Formula	Space group	Method	Result
CS14	R-3m, No. 166	SevenNet-0+D3(BJ) (machine-learned potential)	conventional cell volume (hexagonal axes) 1137 Å³; number of atoms in the cell 45; volume per atom 25.26 Å³
RbNaCdO2	C2/c	PBEsol	cell volume V (20 atoms) 356.2 Å³
Zn2C3	C2/m	r²SCAN	unit cell volume 116.1 Å³; number of formula units Z 2
NbWTe4	Cm, No. 8	r²SCAN+rVV10	unit cell volume 313.4 Å³; number of atoms in the cell 12; volume per atom 26.12 Å³
ordered GaAs0.5Sb0.5	R3m, No. 160	PBEsol	volume of the conventional unit cell (hexagonal axes, 24 atoms) 615.4 Å³; volume per atom 25.64 Å³
Sr2TiAlO6	Fm-3m	rMS-RPBEl	conventional cell volume 472.9 Å³; number of formula units Z 4; volume per atom 11.82 Å³
LiMg2Hf9N12	P-3m1, No. 164	r²SCAN	volume of the conventional unit cell 269.0 Å³; number of formula units Z 1; volume per atom 11.21 Å³
wurtzite HgSe	P63mc	PBEsol	unit cell volume 115.5 Å³; number of formula units Z 2
CsSnBiBr6	P-31m	PET-OMAD-S+D3(BJ) (machine-learned potential)	volume of the conventional unit cell 651.9 Å³; number of atoms in the cell 18
BiPO4	I-42m, No. 121	r²SCAN	cell volume 154.0 Å³; number of atoms in the cell 12
Ca2Mg3Pd2	C2/m, No. 12	PET-OMat-S (machine-learned potential)	volume of the unit cell (Z = 2) 324.8 Å³
Rb2CeAcS4	P2/m, No. 10	r²SCAN+rVV10	unit cell volume (Z = 1) 248.5 Å³
BiThTiTaO8	I-4, No. 82	r²SCAN	conventional cell volume (Z = 2) 317.0 Å³; volume per atom 13.21 Å³
MgMnV(PO4)2F2	P-1	r²SCAN+U	unit-cell volume 177.8 Å³; number of formula units Z 1
Zn3SSe2	P4/nmm, No. 129	LDA	cell volume V 230.7 Å³; number of atoms in the cell 12; volume per atom 19.23 Å³
Zr3SnO8	Pmmm	HSE06	unit cell volume 151.1 Å³; number of atoms in the cell 12
NaSiBO4	I-4, No. 82	r²SCAN	volume of the unit cell 150.1 Å³; number of atoms in the cell 14
tetragonal scheelite BiVO4	-	TM	cell volume (24 atoms) 305.9 Å³
RuAl6	Cmcm	PBE	conventional cell volume (28 atoms) 444.6 Å³
AuI	P42/ncm	PBE+D3	cell volume 258.7 Å³; number of atoms in the cell 8; volume per atom 32.34 Å³
Ta8Ir	I4/mmm, No. 139	SevenNet-l3i5 (machine-learned potential)	unit cell volume 321.1 Å³; number of formula units Z 2
VTe7S8O32	P1, No. 1	r²SCAN	unit-cell volume 713.3 Å³; number of atoms in the cell 48
Ba3SrN4I2	P1	r²SCAN	conventional cell volume 262.6 Å³; number of atoms in the cell 10
La4AgS7	C2/m, No. 12	PBEsol	unit cell volume (Z = 2) 578.4 Å³